Computed values

Calculations on cubic titanium trialuminide with r²SCAN-L yield a unit-cell volume (Z = 1) of 61.10 Å³. With MACE-MPA-0 (machine-learned potential), we obtain for tetragonal FeCoGa2 (P4/mmm) a volume of the conventional unit cell of 48.65 Å³ and a number of atoms in the cell of 4. With optPBE-vdW, we obtain for orthorhombic Al4P3As (Amm2) a unit cell volume of 346.1 Å³ and a number of formula units Z of 2. With r²SCAN, we obtain for Ni3InAs (Pbcm) a volume of the unit cell (Z = 4) of 273.4 Å³ and a volume per atom of 13.67 Å³. Calculations on hexagonal Zr3Ru3SbAs2 (P-62m) with r²SCAN yield a conventional cell volume (9 atoms) of 155.3 Å³. With GGA-PBE, we obtain for La4O3N2 (Cmcm) a volume of the unit cell (36 atoms) of 644.4 Å³ and a volume per atom of 17.90 Å³. Calculations on monoclinic CdMnS2 (Cm) with PET-OMat-S (machine-learned potential) yield a unit cell volume (Z = 2) of 192.7 Å³. With r²SCAN, we obtain for tetragonal SmScSi (I4/mmm) a volume of the conventional unit cell of 285.4 Å³ and a number of formula units Z of 4. Calculations on cubic HfPdAl (F-43m) with SevenNet-l3i5 (machine-learned potential) yield a unit cell volume of 234.5 Å³ and a number of formula units Z of 4. With r²SCAN+SOC, we obtain for CaPdPtGe2 (I-4m2) a unit cell volume (10 atoms) of 188.0 Å³ and a volume per atom of 18.80 Å³. Calculations on trigonal Na2CoGeO4 (P-3m1) with GGA-PBEsol yield a volume of the unit cell of 99.20 Å³ and a number of atoms in the cell of 8. Calculations on cubic Y2MnS4 (Fd-3m) with r²SCAN yield a cell volume of 1364 Å³, a number of formula units Z of 8 and a volume per atom of 24.35 Å³. With optB88-vdW, we obtain for WS3 (P-421m) a cell volume V (Z = 4) of 499.5 Å³. Calculations on ZnInPTe (Pmn21) with r²SCANh yield a volume of the conventional unit cell (8 atoms) of 215.6 Å³ and a volume per atom of 26.95 Å³. With GGA-PBEsol, we obtain for tetragonal CoPd2Al3 (P4/mmm) a unit cell volume (6 atoms) of 78.99 Å³. Calculations on hexagonal close-packed palladium with MEAM (force field) yield a unit-cell volume (2 atoms) of 29.46 Å³. With r²SCAN, we obtain for tetragonal WMo2Mn5B2 (P4/mbm) a unit-cell volume (20 atoms) of 233.0 Å³. Calculations on monoclinic Sr2ZnO2Br2 (C2/m) with MACE-MPA-0 (machine-learned potential) yield a unit cell volume of 313.4 Å³ and a number of atoms in the cell of 14. With rVV10, we obtain for cubic strontium boride (Pm-3m) a conventional cell volume (7 atoms) of 73.85 Å³. Calculations on SrHOI (P63mc) with LDA yield a unit cell volume (8 atoms) of 167.7 Å³. Calculations on monoclinic Hg4SiS6 (Cc) with GGA-PBEsol (remark: doubtful) yield a unit-cell volume (44 atoms) of 1023 Å³ and a volume per atom of 23.26 Å³. With GGA-PBEsol, we obtain for BeCu2PbTe4 (Ama2) a conventional cell volume (Z = 4) of 872.8 Å³. Calculations on ThAl (Cmcm) with GGA-PBE yield a unit cell volume of 213.7 Å³, a number of atoms in the cell of 8 and a volume per atom of 26.71 Å³. With PET-OMat-S (machine-learned potential), we obtain for austenite (elemental iron) (remark: not the ground state) a cell volume of 41.33 Å³ and a number of atoms in the cell of 4. With GGA-PBEsol, we obtain for trigonal Sr5PbS6 (P-31m) a unit cell volume (12 atoms) of 322.5 Å³ and a volume per atom of 26.88 Å³. With optB88-vdW, we obtain for monoclinic Mg3ZrTi2N6 (C2/m) a cell volume V of 254.0 Å³ and a number of formula units Z of 2. With SevenNet-l3i5 (machine-learned potential), we obtain for ZrSnO4 (P-4m2) a unit cell volume (6 atoms) of 71.56 Å³. With SG4, we obtain for orthorhombic Cu2SnS2Te (Imm2) a cell volume V of 262.4 Å³ and a number of formula units Z of 2. With r²SCAN, we obtain for orthorhombic Y3CdN (Imma) a unit cell volume of 446.2 Å³ and a number of atoms in the cell of 20. Calculations on hexagonal ordered Mg2IrGe0.5Si0.5 (P-6m2) with PET-OMat-S (machine-learned potential) yield a unit cell volume of 138.4 Å³, a number of atoms in the cell of 8 and a volume per atom of 17.30 Å³. With r²SCAN, we obtain for orthorhombic BiRhS (Pca21) a unit cell volume (12 atoms) of 237.4 Å³. With r²SCAN, we obtain for kesterite AgCuZnSnSe4 a unit cell volume of 394.4 Å³, a number of atoms in the cell of 16 and a volume per atom of 24.65 Å³.